rhombohedral BaTiO3 in R3m by r2SCAN+rVV10 → magnetic moment 0.00 μB per formula unit
brucite-type Mn(OH)2 by r2SCAN+U+rVV10 → magnetic moment 0.00 μB per formula unit
Heusler Ni2HfAl in Fm-3m by DFT (r2SCAN) → magnetic moment 0.00 μB per formula unit
FeIr4Al3 in P4/mmm by DFT (r2SCAN) → magnetic moment 4.3 μB per formula unit
Sr3V2MoGe3 in Pmmm by DFT (r2SCAN) → magnetic moment 0.27 μB per formula unit
Ag3Sn2Te5 in R-3m by r2SCAN+rVV10 → magnetic moment 0.00 μB per formula unit
SnSi in P63mc by r2SCAN+rVV10 → magnetic moment 0.00 μB per formula unit
Cs2AuF in Pmmm by DFT (r2SCAN) → magnetic moment 0.00 μB per formula unit